First-principles data

When BaRh2B2 in I4/mmm is calculated with r2SCAN, the isochoric heat capacity (50 K) is 28.0 J/(mol K), the isochoric heat capacity (100 K) is 55.5 J/(mol K), the isochoric heat capacity (200 K) is 86.5 J/(mol K), the isochoric heat capacity (298 K) is 102.5 J/(mol K), the isochoric heat capacity (600 K) is 118.0 J/(mol K) and the isochoric heat capacity (1000 K) is 122.0 J/(mol K). When Zn2AlO2N in Cmc21 is calculated with r2SCAN, the isochoric heat capacity (50 K) is 15.6 J/(mol K), the isochoric heat capacity (100 K) is 42.6 J/(mol K), the isochoric heat capacity (200 K) is 84.6 J/(mol K), the isochoric heat capacity (298 K) is 109.2 J/(mol K), the isochoric heat capacity (600 K) is 136.8 J/(mol K) and the isochoric heat capacity (1000 K) is 144.6 J/(mol K). When CsErZnSe3 in Cmcm is calculated with r2SCAN+rVV10, the isochoric heat capacity (50 K) is 67.8 J/(mol K), the isochoric heat capacity (100 K) is 114.6 J/(mol K), the isochoric heat capacity (200 K) is 138.6 J/(mol K), the isochoric heat capacity (298 K) is 144.6 J/(mol K), the isochoric heat capacity (600 K) is 148.2 J/(mol K) and the isochoric heat capacity (1000 K) is 149.4 J/(mol K). We ran r2SCAN on Ca8N4S in F-43m and found that its isochoric heat capacity (50 K) is 49 J/(mol K), its isochoric heat capacity (100 K) is 143 J/(mol K), its isochoric heat capacity (200 K) is 247 J/(mol K), its isochoric heat capacity (298 K) is 285 J/(mol K), its isochoric heat capacity (600 K) is 313 J/(mol K) and its isochoric heat capacity (1000 K) is 320 J/(mol K). We ran r2SCAN+U on Zn2MnTeO6 in C2/c and found that its isochoric heat capacity (50 K) is 30 J/(mol K), its isochoric heat capacity (100 K) is 80 J/(mol K), its isochoric heat capacity (200 K) is 151 J/(mol K), its isochoric heat capacity (298 K) is 191 J/(mol K), its isochoric heat capacity (600 K) is 231 J/(mol K) and its isochoric heat capacity (1000 K) is 242 J/(mol K). We ran r2SCAN on Y4N2S3 in C2/m and found that its isochoric heat capacity (50 K) is 36.9 J/(mol K), its isochoric heat capacity (100 K) is 101.7 J/(mol K), its isochoric heat capacity (200 K) is 167.4 J/(mol K), its isochoric heat capacity (298 K) is 193.5 J/(mol K), its isochoric heat capacity (600 K) is 215.1 J/(mol K) and its isochoric heat capacity (1000 K) is 221.4 J/(mol K). When Al2SiS in I-42d is calculated with r2SCAN, the isochoric heat capacity (50 K) is 13.6 J/(mol K), the isochoric heat capacity (100 K) is 38.4 J/(mol K), the isochoric heat capacity (200 K) is 71.2 J/(mol K), the isochoric heat capacity (298 K) is 84.4 J/(mol K), the isochoric heat capacity (600 K) is 95.6 J/(mol K) and the isochoric heat capacity (1000 K) is 98.0 J/(mol K). We ran r2SCAN on Na8SnP4 in Fd-3m and found that its isochoric heat capacity (50 K) is 94 J/(mol K), its isochoric heat capacity (100 K) is 208 J/(mol K), its isochoric heat capacity (200 K) is 285 J/(mol K), its isochoric heat capacity (298 K) is 306 J/(mol K), its isochoric heat capacity (600 K) is 320 J/(mol K) and its isochoric heat capacity (1000 K) is 322 J/(mol K). We ran r2SCAN on aluminium arsenate (AlAsO4) in Cmmm and found that its isochoric heat capacity (50 K) is 3.6 J/(mol K), its isochoric heat capacity (100 K) is 21.6 J/(mol K), its isochoric heat capacity (200 K) is 65.4 J/(mol K), its isochoric heat capacity (298 K) is 96.0 J/(mol K), its isochoric heat capacity (600 K) is 132.0 J/(mol K) and its isochoric heat capacity (1000 K) is 142.8 J/(mol K). When TiV2C2 in Immm is calculated with r2SCAN, the isochoric heat capacity (50 K) is 5.5 J/(mol K), the isochoric heat capacity (100 K) is 27.0 J/(mol K), the isochoric heat capacity (200 K) is 64.5 J/(mol K), the isochoric heat capacity (298 K) is 87.0 J/(mol K), the isochoric heat capacity (600 K) is 112.5 J/(mol K) and the isochoric heat capacity (1000 K) is 120.0 J/(mol K). We ran r2SCAN+U on NiGaAlO4 in Imma and found that its isochoric heat capacity (50 K) is 7.7 J/(mol K), its isochoric heat capacity (100 K) is 34.3 J/(mol K), its isochoric heat capacity (200 K) is 89.6 J/(mol K), its isochoric heat capacity (298 K) is 123.2 J/(mol K), its isochoric heat capacity (600 K) is 158.9 J/(mol K) and its isochoric heat capacity (1000 K) is 168.7 J/(mol K). We ran r2SCAN on yttrium pentaphosphate (YP5O14) in C2/c and found that its isochoric heat capacity (50 K) is 48 J/(mol K), its isochoric heat capacity (100 K) is 122 J/(mol K), its isochoric heat capacity (200 K) is 234 J/(mol K), its isochoric heat capacity (298 K) is 306 J/(mol K), its isochoric heat capacity (600 K) is 418 J/(mol K) and its isochoric heat capacity (1000 K) is 464 J/(mol K). When Nb2V2C3 in C2/m is calculated with r2SCAN, the isochoric heat capacity (50 K) is 10.5 J/(mol K), the isochoric heat capacity (100 K) is 44.8 J/(mol K), the isochoric heat capacity (200 K) is 95.2 J/(mol K), the isochoric heat capacity (298 K) is 125.3 J/(mol K), the isochoric heat capacity (600 K) is 158.9 J/(mol K) and the isochoric heat capacity (1000 K) is 168.7 J/(mol K). We ran r2SCAN on Rb3V5O14 in P31m and found that its isochoric heat capacity (50 K) is 114 J/(mol K), its isochoric heat capacity (100 K) is 213 J/(mol K), its isochoric heat capacity (200 K) is 341 J/(mol K), its isochoric heat capacity (298 K) is 411 J/(mol K), its isochoric heat capacity (600 K) is 499 J/(mol K) and its isochoric heat capacity (1000 K) is 530 J/(mol K). We ran r2SCAN+rVV10 on BiSbTe3 in R3m and found that its isochoric heat capacity (50 K) is 78.0 J/(mol K), its isochoric heat capacity (100 K) is 109.0 J/(mol K), its isochoric heat capacity (200 K) is 120.5 J/(mol K), its isochoric heat capacity (298 K) is 123.0 J/(mol K), its isochoric heat capacity (600 K) is 124.0 J/(mol K) and its isochoric heat capacity (1000 K) is 124.5 J/(mol K). We ran r2SCAN on Dy5Ni2Sb in I4/mcm and found that its isochoric heat capacity (50 K) is 109.6 J/(mol K), its isochoric heat capacity (100 K) is 168.0 J/(mol K), its isochoric heat capacity (200 K) is 190.4 J/(mol K), its isochoric heat capacity (298 K) is 195.2 J/(mol K), its isochoric heat capacity (600 K) is 198.4 J/(mol K) and its isochoric heat capacity (1000 K) is 199.2 J/(mol K). We ran r2SCAN on Ba2PdF6 in Cmce and found that its isochoric heat capacity (50 K) is 60.3 J/(mol K), its isochoric heat capacity (100 K) is 123.3 J/(mol K), its isochoric heat capacity (200 K) is 180.0 J/(mol K), its isochoric heat capacity (298 K) is 200.7 J/(mol K), its isochoric heat capacity (600 K) is 217.8 J/(mol K) and its isochoric heat capacity (1000 K) is 222.3 J/(mol K). When MnMoO3(SeO3)·H2O in P-1 is calculated with r2SCAN+U, the isochoric heat capacity (50 K) is 40 J/(mol K), the isochoric heat capacity (100 K) is 94 J/(mol K), the isochoric heat capacity (200 K) is 163 J/(mol K), the isochoric heat capacity (298 K) is 203 J/(mol K), the isochoric heat capacity (600 K) is 253 J/(mol K) and the isochoric heat capacity (1000 K) is 274 J/(mol K). When Fe5Ni2 in I4/mmm is calculated with r2SCAN, the isochoric heat capacity (50 K) is 27.3 J/(mol K), the isochoric heat capacity (100 K) is 87.5 J/(mol K), the isochoric heat capacity (200 K) is 142.8 J/(mol K), the isochoric heat capacity (298 K) is 158.9 J/(mol K), the isochoric heat capacity (600 K) is 170.8 J/(mol K) and the isochoric heat capacity (1000 K) is 172.9 J/(mol K). When vanadium disilicide (VSi2) in Fddd is calculated with r2SCAN, the isochoric heat capacity (50 K) is 3.0 J/(mol K), the isochoric heat capacity (100 K) is 20.4 J/(mol K) and the isochoric heat capacity (600 K) is 71.1 J/(mol K). We ran r2SCAN+rVV10 on K2GeAs2 in Ibam and found that its isochoric heat capacity (50 K) is 53.0 J/(mol K), its isochoric heat capacity (100 K) is 91.5 J/(mol K), its isochoric heat capacity (200 K) is 114.0 J/(mol K), its isochoric heat capacity (298 K) is 119.5 J/(mol K), its isochoric heat capacity (600 K) is 123.5 J/(mol K) and its isochoric heat capacity (1000 K) is 124.0 J/(mol K). When K2Mn3Te4 in Ibam is calculated with r2SCAN+rVV10, the isochoric heat capacity (50 K) is 111.6 J/(mol K), the isochoric heat capacity (100 K) is 176.4 J/(mol K), the isochoric heat capacity (200 K) is 209.7 J/(mol K), the isochoric heat capacity (298 K) is 217.8 J/(mol K), the isochoric heat capacity (600 K) is 222.3 J/(mol K) and the isochoric heat capacity (1000 K) is 224.1 J/(mol K). When tetragonal thallium indium diselenide (TlInSe2) is calculated with r2SCAN+rVV10, the isochoric heat capacity (50 K) is 55.2 J/(mol K), the isochoric heat capacity (100 K) is 80.0 J/(mol K), the isochoric heat capacity (200 K) is 93.6 J/(mol K), the isochoric heat capacity (298 K) is 96.8 J/(mol K), the isochoric heat capacity (600 K) is 99.2 J/(mol K) and the isochoric heat capacity (1000 K) is 99.6 J/(mol K). When In3PS3 in Pmn21 is calculated with r2SCAN+rVV10, the isochoric heat capacity (50 K) is 56.0 J/(mol K), the isochoric heat capacity (100 K) is 97.3 J/(mol K), the isochoric heat capacity (200 K) is 142.8 J/(mol K), the isochoric heat capacity (298 K) is 158.9 J/(mol K), the isochoric heat capacity (600 K) is 170.1 J/(mol K) and the isochoric heat capacity (1000 K) is 172.9 J/(mol K). We ran r2SCAN+rVV10 on BiInS3 in P21/m and found that its isochoric heat capacity (50 K) is 40.5 J/(mol K), its isochoric heat capacity (100 K) is 78.0 J/(mol K), its isochoric heat capacity (200 K) is 108.0 J/(mol K), its isochoric heat capacity (298 K) is 116.5 J/(mol K), its isochoric heat capacity (600 K) is 122.5 J/(mol K) and its isochoric heat capacity (1000 K) is 124.0 J/(mol K). We ran r2SCAN on spinel ZnIn2O4 in Fd-3m and found that its isochoric heat capacity (50 K) is 22.4 J/(mol K), its isochoric heat capacity (100 K) is 58.1 J/(mol K), its isochoric heat capacity (200 K) is 112.7 J/(mol K), its isochoric heat capacity (298 K) is 140.0 J/(mol K), its isochoric heat capacity (600 K) is 164.5 J/(mol K) and its isochoric heat capacity (1000 K) is 170.8 J/(mol K). When Y6ZrO12 in R-3 is calculated with r2SCAN, the isochoric heat capacity (50 K) is 46 J/(mol K), the isochoric heat capacity (100 K) is 154 J/(mol K), the isochoric heat capacity (200 K) is 314 J/(mol K), the isochoric heat capacity (298 K) is 384 J/(mol K), the isochoric heat capacity (600 K) is 448 J/(mol K) and the isochoric heat capacity (1000 K) is 464 J/(mol K). When K3InP2 in Ibam is calculated with r2SCAN+rVV10, the isochoric heat capacity (50 K) is 58.8 J/(mol K), the isochoric heat capacity (100 K) is 105.6 J/(mol K), the isochoric heat capacity (200 K) is 135.0 J/(mol K), the isochoric heat capacity (298 K) is 142.8 J/(mol K), the isochoric heat capacity (600 K) is 147.6 J/(mol K) and the isochoric heat capacity (1000 K) is 148.8 J/(mol K). When CuFeCr4Se4S4 in F-43m is calculated with r2SCAN, the isochoric heat capacity (50 K) is 69 J/(mol K), the isochoric heat capacity (100 K) is 181 J/(mol K), the isochoric heat capacity (200 K) is 286 J/(mol K), the isochoric heat capacity (298 K) is 318 J/(mol K), the isochoric heat capacity (600 K) is 340 J/(mol K) and the isochoric heat capacity (1000 K) is 346 J/(mol K). When Cs2LiTlCl6 in Fm-3m is calculated with r2SCAN+rVV10, the isochoric heat capacity (50 K) is 120 J/(mol K), the isochoric heat capacity (100 K) is 190 J/(mol K), the isochoric heat capacity (200 K) is 230 J/(mol K), the isochoric heat capacity (298 K) is 240 J/(mol K), the isochoric heat capacity (600 K) is 247 J/(mol K) and the isochoric heat capacity (1000 K) is 249 J/(mol K). When K4BeP2 in R-3m is calculated with r2SCAN+rVV10, the isochoric heat capacity (50 K) is 67.9 J/(mol K), the isochoric heat capacity (100 K) is 116.9 J/(mol K), the isochoric heat capacity (200 K) is 148.4 J/(mol K), the isochoric heat capacity (298 K) is 159.6 J/(mol K), the isochoric heat capacity (600 K) is 169.4 J/(mol K) and the isochoric heat capacity (1000 K) is 172.9 J/(mol K). We ran r2SCAN+U on Y3Fe2Al3O12 in Ia-3d and found that its isochoric heat capacity (50 K) is 30 J/(mol K), its isochoric heat capacity (100 K) is 120 J/(mol K), its isochoric heat capacity (200 K) is 276 J/(mol K), its isochoric heat capacity (298 K) is 362 J/(mol K), its isochoric heat capacity (600 K) is 456 J/(mol K) and its isochoric heat capacity (1000 K) is 482 J/(mol K).